Computed values

MnMoAs₂ (001) surface (Pmn2₁, orthorhombic), terminated by a half-occupied layer of As over As and Mn
functional: DFT-r2SCAN
work function: 4.8 eV

Ba4Mg2RhCu (P-6m2), neutral Cu vacancy, 32-atom cell, from the pure elements
functional: DFT-r2SCAN
remark: doubtful
defect formation energy: 0.4 eV

CdLa5S8 (I-4)
functional: DFT-PBEsol
bulk modulus: 73 GPa

AlN/AlGaN (31.25% Al) interface (substrate: Al₀.₂₅Ga₀.₇₅N(0001))
functional: HSE06+SOC
electron barrier from the first layer into the second: -1.02 eV
calculated first layer's gap: 5.22 eV
calculated second layer's gap: 3.87 eV

Mg₃P₂O₈(011)/ferroelectric orthorhombic ZrO₂(210) heterojunction
functional: r²SCAN+rVV10 with HSE06 band edges
valence offset (film less substrate): -1.57 eV
conduction offset (film less substrate): 0.170 eV

CoSc₄ (I4/m, tetragonal), under biaxial strain of -0.5% in the (100) plane
functional: DFT-r2SCAN
lowest optical phonon at the zone centre (negative if imaginary): 94.74 cm⁻¹

BaMgTiF7 (P21/c)
functional: r²SCAN+U
elastic constant (C46): -7.2 GPa

CuNi₂PdSc₄ (R-3m, rhombohedral), under biaxial strain of +1% in the (10-10) plane
functional: MACE-MPA-0 (machine-learned potential)
volume: 17 Å³ per atom

Co₂GdSi₂ (I4/mmm, tetragonal), neutral Co_Gd defect, relative to the pure elements, supercell of 40 atoms
functional: DFT-r2SCAN
defect formation energy: 4.2 eV

C₁₁H₁₃NO (P2₁, monoclinic)
functional: r²SCAN+rVV10
bulk modulus: 11 GPa

Ti₆Hf₂SiGe₃ (C2, monoclinic)
functional: PET-OMat-S (machine-learned potential)
lowest optical phonon at the zone centre (negative if imaginary): 101.1 cm⁻¹

CoY₃O₆ (Cmc2₁, orthorhombic)
functional: DFT-HSE06
calculated band gap: 3.3 eV